{"compound": "ScNi", "space_group": "Pnma, no. 62", "method": "r2SCAN meta-GGA", "N_3d(EF) of Sc in states/(eV·Sc atom)": 0.76, "N_3d(EF) of Ni in states/(eV·Ni atom)": 0.27}
{"compound": "Pt3Cu5", "space_group": "C2/m, no. 12", "method": "r2SCAN meta-GGA", "N_5d(EF) of Pt in states/(eV·Pt atom)": 0.59, "N_3d(EF) of Cu in states/(eV·Cu atom)": 0.22}
{"compound": "NaCaPt2P2", "space_group": "Pmc21, no. 26", "method": "r2SCAN meta-GGA", "N_3d(EF) of Ca in states/(eV·Ca atom)": 0.17, "N_5d(EF) of Pt in states/(eV·Pt atom)": 0.28, "N_3p(EF) of P in states/(eV·P atom)": 0.49}
{"compound": "Hf2NbMn9", "space_group": "R-3m", "method": "r2SCAN meta-GGA", "N_5d(EF) of Hf in states/(eV·Hf atom)": 0.63, "N_4d(EF) of Nb in states/(eV·Nb atom)": 1.36, "N_3d(EF) of Mn in states/(eV·Mn atom)": 0.55}
{"compound": "MnNi2PdPt", "space_group": "P21/m, no. 11", "method": "r2SCAN meta-GGA", "N_3d(EF) of Mn in states/(eV·Mn atom)": 0.21, "N_3d(EF) of Ni in states/(eV·Ni atom)": 1.04, "N_4d(EF) of Pd in states/(eV·Pd atom)": 0.37, "N_5d(EF) of Pt in states/(eV·Pt atom)": 0.49}
{"compound": "Sc5Pd2Al4", "space_group": "Pbam, no. 55", "method": "r2SCAN meta-GGA", "N_3d(EF) of Sc in states/(eV·Sc atom)": 0.84, "N_4d(EF) of Pd in states/(eV·Pd atom)": 0.11, "N_3p(EF) of Al in states/(eV·Al atom)": 0.32}
{"compound": "LaInAl", "space_group": "Immm, no. 71", "method": "r2SCAN meta-GGA", "N_5d(EF) of La in states/(eV·La atom)": 0.91, "N_4f(EF) of La in states/(eV·La atom)": 0.057, "N_5s(EF) of In in states/(eV·In atom)": 0.014, "N_5p(EF) of In in states/(eV·In atom)": 0.21, "N_3p(EF) of Al in states/(eV·Al atom)": 0.24}
{"compound": "V6WAl", "space_group": "Amm2, no. 38", "method": "r2SCAN meta-GGA", "N_3d(EF) of V in states/(eV·V atom)": 1.26, "N_5d(EF) of W in states/(eV·W atom)": 0.52, "N_3p(EF) of Al in states/(eV·Al atom)": 0.33}
{"compound": "Hf2TiC3", "space_group": "Pnma, no. 62", "method": "r2SCAN meta-GGA", "N_5d(EF) of Hf in states/(eV·Hf atom)": 0.073, "N_3d(EF) of Ti in states/(eV·Ti atom)": 0.13, "N_2p(EF) of C in states/(eV·C atom)": 0.14}
{"compound": "Tl3Bi2CrTe6", "space_group": "C2/m, no. 12", "method": "r2SCAN+rVV10", "N_5p(EF) of Te in states/(eV·Te atom)": 0.017}
{"compound": "La3RhZn", "space_group": "Fmmm, no. 69", "method": "r2SCAN meta-GGA", "N_5d(EF) of La in states/(eV·La atom)": 0.84, "N_4f(EF) of La in states/(eV·La atom)": 0.10, "N_4d(EF) of Rh in states/(eV·Rh atom)": 0.42, "N_3d(EF) of Zn in states/(eV·Zn atom)": 0.012}
{"compound": "V5W11", "space_group": "P4/mmm", "method": "r2SCAN meta-GGA", "N_3d(EF) of V in states/(eV·V atom)": 0.43, "N_5d(EF) of W in states/(eV·W atom)": 0.27}
{"compound": "Sc2MgO", "space_group": "R-3m, no. 166", "method": "r2SCAN meta-GGA", "N_3d(EF) of Sc in states/(eV·Sc atom)": 0.90, "N_2p(EF) of O in states/(eV·O atom)": 0.10}
{"compound": "Ba3Cu2Ag4", "space_group": "C2/m", "method": "r2SCAN meta-GGA", "N_5d(EF) of Ba in states/(eV·Ba atom)": 0.53, "N_3d(EF) of Cu in states/(eV·Cu atom)": 0.043, "N_4d(EF) of Ag in states/(eV·Ag atom)": 0.023}
{"compound": "CrPd2Pt9", "space_group": "P4/mmm, no. 123", "method": "r2SCAN meta-GGA", "N_3d(EF) of Cr in states/(eV·Cr atom)": 1.55, "N_4d(EF) of Pd in states/(eV·Pd atom)": 1.43, "N_5d(EF) of Pt in states/(eV·Pt atom)": 1.46}
{"compound": "Cs2KThAt6", "space_group": "P4/mmm", "method": "r2SCAN+rVV10", "N_6d(EF) of Th in states/(eV·Th atom)": 3.67, "N_5f(EF) of Th in states/(eV·Th atom)": 0.55, "N_6p(EF) of At in states/(eV·At atom)": 0.099}
{"compound": "CoTaTe5", "space_group": "Cmcm, no. 63", "method": "r2SCAN+rVV10", "N_3d(EF) of Co in states/(eV·Co atom)": 0.55, "N_5d(EF) of Ta in states/(eV·Ta atom)": 0.39, "N_5s(EF) of Te in states/(eV·Te atom)": 0.009, "N_5p(EF) of Te in states/(eV·Te atom)": 0.34}
{"compound": "LaPd3Zn2", "space_group": "P6/mmm, no. 191", "method": "r2SCAN meta-GGA", "N_5d(EF) of La in states/(eV·La atom)": 0.72, "N_4f(EF) of La in states/(eV·La atom)": 0.13, "N_4d(EF) of Pd in states/(eV·Pd atom)": 0.16, "N_3d(EF) of Zn in states/(eV·Zn atom)": 0.010}
{"compound": "CoRh9Ir2", "space_group": "P4/mmm, no. 123", "method": "r2SCAN meta-GGA", "N_3d(EF) of Co in states/(eV·Co atom)": 0.71, "N_4d(EF) of Rh in states/(eV·Rh atom)": 0.93, "N_5d(EF) of Ir in states/(eV·Ir atom)": 1.06}
{"compound": "Ti4SnBi", "space_group": "C2/m", "method": "r2SCAN meta-GGA", "N_3d(EF) of Ti in states/(eV·Ti atom)": 0.83, "N_5s(EF) of Sn in states/(eV·Sn atom)": 0.008, "N_5p(EF) of Sn in states/(eV·Sn atom)": 0.13, "N_6s(EF) of Bi in states/(eV·Bi atom)": 0.008, "N_6p(EF) of Bi in states/(eV·Bi atom)": 0.071}
{"compound": "GdPdGe", "space_group": "Pmmn, no. 59", "method": "r2SCAN meta-GGA", "N_5d(EF) of Gd in states/(eV·Gd atom)": 0.33, "N_4f(EF) of Gd in states/(eV·Gd atom)": 0.033, "N_4d(EF) of Pd in states/(eV·Pd atom)": 0.17, "N_4s(EF) of Ge in states/(eV·Ge atom)": 0.013, "N_4p(EF) of Ge in states/(eV·Ge atom)": 0.33}
{"compound": "ScTiCoIr", "space_group": "F-43m, no. 216", "method": "r2SCAN meta-GGA", "N_3d(EF) of Sc in states/(eV·Sc atom)": 0.24, "N_3d(EF) of Ti in states/(eV·Ti atom)": 0.60, "N_3d(EF) of Co in states/(eV·Co atom)": 0.14, "N_5d(EF) of Ir in states/(eV·Ir atom)": 0.081}
{"compound": "TaSnSb", "space_group": "Fddd, no. 70", "method": "r2SCAN meta-GGA", "N_5d(EF) of Ta in states/(eV·Ta atom)": 0.73, "N_5s(EF) of Sn in states/(eV·Sn atom)": 0.021, "N_5p(EF) of Sn in states/(eV·Sn atom)": 0.24, "N_5s(EF) of Sb in states/(eV·Sb atom)": 0.025, "N_5p(EF) of Sb in states/(eV·Sb atom)": 0.12}
{"compound": "La3Cu2Ga9", "space_group": "Immm, no. 71", "method": "r2SCAN meta-GGA", "N_5d(EF) of La in states/(eV·La atom)": 0.82, "N_4f(EF) of La in states/(eV·La atom)": 0.089, "N_3d(EF) of Cu in states/(eV·Cu atom)": 0.13, "N_4s(EF) of Ga in states/(eV·Ga atom)": 0.062, "N_4p(EF) of Ga in states/(eV·Ga atom)": 0.23}
{"compound": "gamma-brass Rh2Zn11", "method": "r2SCAN meta-GGA", "N_4d(EF) of Rh in states/(eV·Rh atom)": 0.45, "N_3d(EF) of Zn in states/(eV·Zn atom)": 0.007}
{"compound": "SrSeF", "space_group": "Immm", "method": "r2SCAN meta-GGA", "N_4d(EF) of Sr in states/(eV·Sr atom)": 0.018, "N_4p(EF) of Se in states/(eV·Se atom)": 0.17, "N_2p(EF) of F in states/(eV·F atom)": 0.001}
{"compound": "Sr2Pd6BiSb", "space_group": "C2/m, no. 12", "method": "r2SCAN meta-GGA", "N_4d(EF) of Sr in states/(eV·Sr atom)": 0.19, "N_4d(EF) of Pd in states/(eV·Pd atom)": 0.31, "N_6s(EF) of Bi in states/(eV·Bi atom)": 0.040, "N_6p(EF) of Bi in states/(eV·Bi atom)": 0.60, "N_5s(EF) of Sb in states/(eV·Sb atom)": 0.033, "N_5p(EF) of Sb in states/(eV·Sb atom)": 0.53}
{"compound": "Ca3La2Y2", "space_group": "Cmmm", "method": "r2SCAN meta-GGA", "N_3d(EF) of Ca in states/(eV·Ca atom)": 0.76, "N_5d(EF) of La in states/(eV·La atom)": 1.21, "N_4f(EF) of La in states/(eV·La atom)": 0.10, "N_4d(EF) of Y in states/(eV·Y atom)": 1.13}
{"compound": "G-phase Nb6Co16Ge7", "method": "r2SCAN meta-GGA", "N_4d(EF) of Nb in states/(eV·Nb atom)": 0.52, "N_3d(EF) of Co in states/(eV·Co atom)": 0.48, "N_4s(EF) of Ge in states/(eV·Ge atom)": 0.011, "N_4p(EF) of Ge in states/(eV·Ge atom)": 0.13}
{"compound": "Zr5Mn4Ni", "space_group": "P4/mmm, no. 123", "method": "r2SCAN meta-GGA", "N_4d(EF) of Zr in states/(eV·Zr atom)": 0.72, "N_3d(EF) of Mn in states/(eV·Mn atom)": 0.38, "N_3d(EF) of Ni in states/(eV·Ni atom)": 0.48}
{"compound": "Ca5Ge2P", "space_group": "Pbam", "method": "r2SCAN meta-GGA", "N_3d(EF) of Ca in states/(eV·Ca atom)": 0.072, "N_4s(EF) of Ge in states/(eV·Ge atom)": 0.006, "N_4p(EF) of Ge in states/(eV·Ge atom)": 0.33, "N_3p(EF) of P in states/(eV·P atom)": 0.011}
{"compound": "V4CTe5", "space_group": "C2/m, no. 12", "method": "r2SCAN+rVV10", "N_3d(EF) of V in states/(eV·V atom)": 0.66, "N_2p(EF) of C in states/(eV·C atom)": 0.033, "N_5s(EF) of Te in states/(eV·Te atom)": 0.005, "N_5p(EF) of Te in states/(eV·Te atom)": 0.23}